tetragonal Ga4 Ir1 Pd3 Y2 (#115) by r²SCAN -> Im ε<sub>inter</sub> at ħω = 3 eV 6.6, Im ε<sub>inter</sub> at ħω = 5 eV 6.2
LaYCuZn (F-43m) by r²SCAN -> Im ε<sub>inter</sub> at ħω = 0.5 eV 88, Im ε<sub>inter</sub> at ħω = 0.75 eV 43, Im ε<sub>inter</sub> at ħω = 1 eV 28, Im ε<sub>inter</sub> at ħω = 1.25 eV 21, Im ε<sub>inter</sub> at ħω = 1.5 eV 19, Im ε<sub>inter</sub> at ħω = 2 eV 12
hexagonal Ge3 Ir6 La1 Si1 (#187) by r²SCAN -> Im ε<sub>inter</sub> at ħω = 0.5 eV 41, Im ε<sub>inter</sub> at ħω = 0.75 eV 31, Im ε<sub>inter</sub> at ħω = 1 eV 25, Im ε<sub>inter</sub> at ħω = 1.25 eV 26, Im ε<sub>inter</sub> at ħω = 1.5 eV 18, Im ε<sub>inter</sub> at ħω = 2 eV 20
orthorhombic Ac1 Pb1 Pt2 (#51) by r²SCAN -> Im ε<sub>inter</sub> at ħω = 3 eV 12, Im ε<sub>inter</sub> at ħω = 5 eV 7.9
cubic KB<sub>6</sub> (potassium hexaboride) (#221) by r²SCAN -> Im ε<sub>inter</sub> at ħω = 3 eV 0.25, Im ε<sub>inter</sub> at ħω = 5 eV 3.6
orthorhombic In1 Ra1 Sb1 (#62) by r2SCAN+rVV10 -> Im ε<sub>inter</sub> at ħω = 0.5 eV 17, Im ε<sub>inter</sub> at ħω = 0.75 eV 10, Im ε<sub>inter</sub> at ħω = 1 eV 5.6, Im ε<sub>inter</sub> at ħω = 1.25 eV 7.4, Im ε<sub>inter</sub> at ħω = 1.5 eV 9.7, Im ε<sub>inter</sub> at ħω = 2 eV 16
rhombohedral Ga1 La1 Ni2 (#166) by r²SCAN -> Im ε<sub>inter</sub> at ħω = 0.5 eV 40, Im ε<sub>inter</sub> at ħω = 0.75 eV 27, Im ε<sub>inter</sub> at ħω = 1 eV 24, Im ε<sub>inter</sub> at ħω = 1.25 eV 22, Im ε<sub>inter</sub> at ħω = 1.5 eV 22, Im ε<sub>inter</sub> at ħω = 2 eV 16
cubic Cu1 Ga1 Pd1 Zr1 (#216) by r²SCAN -> Im ε<sub>inter</sub> at ħω = 0.5 eV 4.9, Im ε<sub>inter</sub> at ħω = 0.75 eV 27, Im ε<sub>inter</sub> at ħω = 1 eV 32, Im ε<sub>inter</sub> at ħω = 1.25 eV 28, Im ε<sub>inter</sub> at ħω = 1.5 eV 24, Im ε<sub>inter</sub> at ħω = 2 eV 16
Sr5In9 (R-3m) by r²SCAN -> Im ε<sub>inter</sub> at ħω = 0.5 eV 57, Im ε<sub>inter</sub> at ħω = 0.75 eV 53, Im ε<sub>inter</sub> at ħω = 1 eV 44, Im ε<sub>inter</sub> at ħω = 1.25 eV 30, Im ε<sub>inter</sub> at ħω = 1.5 eV 26, Im ε<sub>inter</sub> at ħω = 2 eV 23
monoclinic Ni1 Si2 Sr2 (#12) by r²SCAN -> Im ε<sub>inter</sub> at ħω = 3 eV 8.0, Im ε<sub>inter</sub> at ħω = 5 eV 6.3
Mg6In2Al (P-62m) by r²SCAN -> Im ε<sub>inter</sub> at ħω = 3 eV 7.5, Im ε<sub>inter</sub> at ħω = 5 eV 1.2
orthorhombic Cu3 Ni1 (#44) by r²SCAN -> Im ε<sub>inter</sub> at ħω = 0.5 eV 33, Im ε<sub>inter</sub> at ħω = 0.75 eV 36, Im ε<sub>inter</sub> at ħω = 1 eV 37, Im ε<sub>inter</sub> at ħω = 1.25 eV 30, Im ε<sub>inter</sub> at ħω = 1.5 eV 25, Im ε<sub>inter</sub> at ħω = 2 eV 18
monoclinic Ag3 In2 Zn1 (#15) by r²SCAN -> Im ε<sub>inter</sub> at ħω = 3 eV 8.7, Im ε<sub>inter</sub> at ħω = 5 eV 2.3
rhombohedral Cu1 Ni3 (#166) by r²SCAN -> Im ε<sub>inter</sub> at ħω = 0.5 eV 73, Im ε<sub>inter</sub> at ħω = 0.75 eV 45, Im ε<sub>inter</sub> at ħω = 1 eV 33, Im ε<sub>inter</sub> at ħω = 1.25 eV 29, Im ε<sub>inter</sub> at ħω = 1.5 eV 24, Im ε<sub>inter</sub> at ħω = 2 eV 15
tetragonal Ni1 Pd1 Sc1 Si3 (#139) by r²SCAN -> Im ε<sub>inter</sub> at ħω = 3 eV 16, Im ε<sub>inter</sub> at ħω = 5 eV 9.5
tetragonal Ba2 In7 Si1 (#115) by r²SCAN -> Im ε<sub>inter</sub> at ħω = 0.5 eV 43, Im ε<sub>inter</sub> at ħω = 0.75 eV 35, Im ε<sub>inter</sub> at ħω = 1 eV 28, Im ε<sub>inter</sub> at ħω = 1.25 eV 29, Im ε<sub>inter</sub> at ħω = 1.5 eV 27, Im ε<sub>inter</sub> at ħω = 2 eV 23